Computed values

Task: estimate the HSE result for ZnMnF₄ (space group Pnc2).
Answer: electronic contribution to the dielectric constant 2.31, refr. index 1.52, birefringence δ 0.014, optical reflectivity at photon energies below E_g 0.043 and electronic part of the polarisability (α_el) 5.29 Å³ per formula unit

Q: What does GFN1-xTB (tight binding) give for InGa₂AlAs₄ (space group P4̄m2)?
A: The volume is 23.9 Å^3/atom.

Task: estimate the HSE result for Mg₅Sb₄ (space group Cmce).
Answer: theoretical E_g^SOC 0.00 eV

Task: estimate the PET-OMat-S (machine-learned potential) result for Lu₂RhNi₃ (space group R3̄m).
Answer: lowest zone-center optical phonon frequency (negative if imaginary) 89.04 cm^-1

Task: estimate the r²SCAN result for KBiP₂S₆ (space group P2₁).
Answer: energy above hull (E_hull) 0.0 meV atom⁻¹, energy of cohesion 3.39 eV atom⁻¹, density ρ 3.33 g/cm³ and SOC-corrected formation energy -0.593 eV atom⁻¹

Q: What does r²SCAN give for LaIr₅P₂ (space group Immm)?
A: The distance between the nearest iridium and phosphorus atoms is 2.26 angstrom and the distance between the nearest lanthanum and phosphorus atoms is 3.12 angstrom.

Task: estimate the DD-RSH-CAM result for F on Te's site in Pr2O2Te (space group I4/mmm) (remark: 4f levels left out).
Answer: (+/0) CTL above the VBM 2.59 eV and (+/0) CTL below the CBM 0.07 eV

Q: What does HSE give for SrNiAgZn (space group R3m)?
A: The theoretical bandgap energy is 0.00 eV.

Q: What does r²SCAN give for Fe₁₁Ge₅ (space group P4/mmm)?
A: The formation enthalpy is 0.04 eV atom⁻¹.

Q: What does r²SCAN give for Ca4AlSi3 (space group Pmm2)?
A: The elastic stiffness constant C44 is 33.3 GPa, the elastic stiffness constant C55 is 39.7 GPa and the elastic stiffness constant C66 is 48.1 GPa.

Task: estimate the r²SCAN result for W2C (space group Pbcn).
Answer: resistivity ρ_a at room temperature 27 μΩ·cm, 300 K resistivity in the b direction 45 μΩ·cm and ρ_c(300 K) 30 μΩ·cm
Experiment gives it a resistivity of 76 μΩ cm (orthorhombic).

Task: estimate the r²SCAN result for Ca₂NiCuN (space group P4/mmm).
Answer: ε″ (interband, 3 eV) 7.4 and ε″ (interband, 5 eV) 3.4

Q: What does r²SCAN give for Ca2Ir2In3 (space group C2/m)?
A: The Ca-3d N(E_F) per eV per Ca atom is 0.26, the Ir-5d N(E_F) per eV per Ir atom is 0.42, the In-5s N(E_F) per eV per In atom is 0.060 and the In-5p N(E_F) per eV per In atom is 0.39.

Q: What does HSE give for antiperovskite La₃InO?
A: The mean density of states in a window of roughly ±0.2 eV centred on E_F is 0.481 states/eV per atom.

Q: What does HSE give for CaEu₂B₁₀O₁₉ (space group C2)?
A: The theoretical min. direct gap is 2.50 eV.

Task: estimate the r²SCAN+U+rVV10 result for Ba₂CrCl₆ (space group P2₁/c).
Answer: valence band effective density of states N_v at room temperature 6e+20 cm^-3, splitting between the top valence band and the next same-spin band 0.00 eV and energy spacing ΔE between the α- and β-spin valence-band tops 2.27 eV